* Sr7Zr(BO3)6 (R-3), (31-42) surface, ending in 2 O over O, from the bulk band edges: DFT-r2SCAN surface ionization energy 5.8 eV
* barite (BaSO$_4$), (0 0 1)-oriented surface: DFT-r2SCAN surface ionization energy 6.9 eV
* Tl5SrTiNbSe8 (P21212), (001) surface: r2SCAN+rVV10 surface ionization energy 6.0 eV
* KLiCu$_2$Cl$_4$ (I222, #23), (0 0 1)-oriented surface, thickness t = 16.0 Å: HISS surface ionization energy 6.8 eV
* Li$_2$Ba$_2$ZrS$_5$ (C2/m, #12), (0 1 0)-oriented surface, thickness t = 6.0 Å: DFT-HSE06 surface ionization energy 5.0 eV
* chalcopyrite AgGaSe$_2$ (I-42d, #122), (1 0 2)-oriented surface, Se-terminated, with Ag$_2$Ga$_2$Se$_2$ beneath, from the bulk band edges: DFT-r2SCAN surface ionization energy 5.7 eV
* LiInSi$_2$O$_6$ (C2/c, #15), (0 0 1)-oriented surface, thickness t = 10.1 Å: vdW-DF-C09 surface ionization energy 6.0 eV
* La(SO$_4$)Cl (P2$_1$/c, #14), (1 1 -2)-oriented surface, O-terminated, with O beneath, from the bulk band edges: DFT-HSE06 surface ionization energy 8.8 eV
* Ga2AlN3 (Imm2), (010) surface, ending in GaN over AlN, from the bulk band edges: DFT-HSE06 surface ionization energy 6.7 eV
* CaMgOS (Pca21), (100) surface, ending in Mg over O, from the bulk band edges: DFT-HSE06 surface ionization energy 5.5 eV
* RbScS$_2$, (11-20)-oriented film, around 10 angstroms thick, outermost rubidium swapped out for sodium: DFT-PBEsol ionization energy 4.8 eV
* In$_2$(C$_2$O$_4$)(SeO$_3$)$_2$·4H$_2$O (P-1, #2), (0 1 0)-oriented surface, H-terminated, with O beneath, from the bulk band edges: DFT-HSE06 surface ionization energy 7.5 eV
* C$_6$H$_4$Cl$_2$CuN$_2$S (P2$_1$/m, #11), (0 1 0)-oriented surface, Cl-terminated, with Cu beneath, from the bulk band edges: DFT-HSE06 surface ionization energy 7.3 eV
* Mg$_3$In$_2$Se$_6$ (R3, #146), (11-20)-oriented surface, MgSe-terminated, with Mg$_2$Se$_2$ beneath, from the bulk band edges: r2SCAN+rVV10 surface ionization energy 5.9 eV
* YAlO$_3$ (Pmc2$_1$, #26), (1 1 0)-oriented surface, thickness t = 11.8 Å: HSEsol surface ionization energy 7.1 eV